{"compound": "cubic Laves phase YCo2", "space_group": "Fd-3m", "experiment": "YCo2 (amorphous): saturation moment per atom 1.07 μB (per Co atom, extrapolated to 0 K)", "method": "DFT (r2SCAN)", "largest atomic moment [μB]": 1.47, "magnetisation [T]": 0.50, "size of the spin polarisation at Fermi level [%]": 75, "lead of parallel spins over the best other order [meV per magnetic atom]": 35}
{"compound": "ScCoZn", "space_group": "P-62m", "method": "r2SCAN with spin–orbit coupling", "spin magnetisation [T]": 0.07}
{"compound": "Zn2OS", "space_group": "I-42d", "system": "(101) face, outermost layer half a plane of Zn, subsurface S", "method": "DFT (r2SCAN)", "surface energy [J/m2]": 0.87}
{"compound": "Pd4CuGaP", "space_group": "P4/mmm", "method": "hybrid DFT (HSE06)", "density of states within about 0.2 eV of the Fermi level [states/eV per atom]": 0.364}
{"compound": "BaIn2F8", "space_group": "C2/m", "method": "DFT (r2SCAN)", "elastic constant (C46) [GPa]": -7.4}
{"compound": "FePd6Bi", "space_group": "Fm-3m", "method": "DFT (r2SCAN)", "largest atomic moment [μB]": 3.61, "magnetisation [T]": 0.00, "size of the spin polarisation at Fermi level [%]": 0.00, "lead of parallel spins over the best other order [meV per magnetic atom]": -71.5}
{"compound": "Sr4Bi2N", "space_group": "Cmmm", "method": "r2SCAN+rVV10", "absorption of a small sphere in water (400 to 700 nm) [μm²/μm³]": 8.3, "absorption of a small sphere in water (700 to 1350 nm) [μm²/μm³]": 9.4}
{"compound": "Sr3NiPtO6", "space_group": "R-3c", "system": "(11-20) surface, ending in 2 Sr over 2 O", "method": "r2SCAN+U", "moment within spheres of topmost atoms (Ni) [μB]": 1.69}